Computed values

At the r2SCAN+rVV10 level, monoclinic MnTeSe4 [P2/m, no. 10] shows a plasma energy of 1.99 eV, a Fermi-surface rms average of vF of 3.76 ×10⁵ m/s, a product of resistivity and mean free path of 50.1 ×10⁻¹⁶ Ω m², an ωp,min of 1.63 eV, an ωp,max of 2.46 eV and a figure of merit ρλ along the optimal transport axis of 35.1 ×10⁻¹⁶ Ω m².
According to r²SCAN, orthorhombic La3BC3 [Cmcm, no. 63] has a plasma energy of 0.40 eV, a Fermi-surface rms average of vF of 1.83 ×10⁵ m/s, a product of resistivity and mean free path of 603 ×10⁻¹⁶ Ω m², an ωp,min of 0.19 eV, an ωp,max of 0.52 eV and a figure of merit ρλ along the optimal transport axis of 350 ×10⁻¹⁶ Ω m².
At the r²SCAN level, rhombohedral Ag6SeF12 [R-3, no. 148] shows a plasma energy of 0.62 eV, a Fermi-surface rms average of vF of 0.72 ×10⁵ m/s, a product of resistivity and mean free path of 102 ×10⁻¹⁶ Ω m², an ωp,min of 0.53 eV, an ωp,max of 0.66 eV and a figure of merit ρλ along the optimal transport axis of 91.0 ×10⁻¹⁶ Ω m².
At the r²SCAN level, cubic KOs2O6 [Fd-3m, no. 227] shows a plasma energy of 0.74 eV, a Fermi-surface rms average of vF of 1.27 ×10⁵ m/s and a product of resistivity and mean free path of 124 ×10⁻¹⁶ Ω m².
According to r²SCAN, orthorhombic Ba2CuSn3 [Fmmm, no. 69] has a plasma energy of 1.26 eV, a Fermi-surface rms average of vF of 3.26 ×10⁵ m/s, a product of resistivity and mean free path of 105 ×10⁻¹⁶ Ω m², an ωp,min of 0.99 eV, an ωp,max of 1.46 eV and a figure of merit ρλ along the optimal transport axis of 79.9 ×10⁻¹⁶ Ω m².
According to r²SCAN, hexagonal RhAuZn [P6_3/mmc, no. 194] has a plasma energy of 4.13 eV, a Fermi-surface rms average of vF of 7.90 ×10⁵ m/s, a product of resistivity and mean free path of 23.1 ×10⁻¹⁶ Ω m², an ωp,min of 3.71 eV, an ωp,max of 4.87 eV and a figure of merit ρλ along the optimal transport axis of 16.3 ×10⁻¹⁶ Ω m².
At the r²SCAN level, monoclinic Pd8Al2Ge [C2/m, no. 12] shows a plasma energy of 4.59 eV, a Fermi-surface rms average of vF of 5.47 ×10⁵ m/s, a product of resistivity and mean free path of 13.5 ×10⁻¹⁶ Ω m², an ωp,min of 4.32 eV, an ωp,max of 4.86 eV and a figure of merit ρλ along the optimal transport axis of 12.4 ×10⁻¹⁶ Ω m².
According to r²SCAN, monoclinic Y3Pd7As4 [C2/m, no. 12] has a plasma energy of 2.57 eV, a Fermi-surface rms average of vF of 2.96 ×10⁵ m/s, a product of resistivity and mean free path of 24.7 ×10⁻¹⁶ Ω m², an ωp,min of 2.11 eV, an ωp,max of 2.96 eV and a figure of merit ρλ along the optimal transport axis of 20.0 ×10⁻¹⁶ Ω m².
According to r²SCAN, tetragonal BaPd2O4 [I4_1/a, no. 88] has a plasma energy of 1.78 eV, a Fermi-surface rms average of vF of 1.96 ×10⁵ m/s, a product of resistivity and mean free path of 32.4 ×10⁻¹⁶ Ω m², an ωp,min of 1.73 eV, an ωp,max of 1.80 eV and a figure of merit ρλ along the optimal transport axis of 32.1 ×10⁻¹⁶ Ω m².
According to r2SCAN+rVV10, monoclinic Co2PtSe6 [C2/m, no. 12] has a plasma energy of 2.56 eV, a Fermi-surface rms average of vF of 3.15 ×10⁵ m/s, a product of resistivity and mean free path of 26.1 ×10⁻¹⁶ Ω m², an ωp,min of 1.39 eV, an ωp,max of 3.54 eV and a figure of merit ρλ along the optimal transport axis of 14.2 ×10⁻¹⁶ Ω m².
According to r²SCAN, tetragonal Rh3PtZn4 [P4/mmm, no. 123] has a plasma energy of 6.00 eV, a Fermi-surface rms average of vF of 7.27 ×10⁵ m/s, a product of resistivity and mean free path of 10.3 ×10⁻¹⁶ Ω m², an ωp,min of 4.87 eV, an ωp,max of 6.49 eV and a figure of merit ρλ along the optimal transport axis of 8.71 ×10⁻¹⁶ Ω m².
According to r²SCAN, L21 Ru2FeSi has a plasma energy of 4.60 eV, a Fermi-surface rms average of vF of 4.33 ×10⁵ m/s, a product of resistivity and mean free path of 11.8 ×10⁻¹⁶ Ω m² and a degree of spin polarization of the current of 81 %.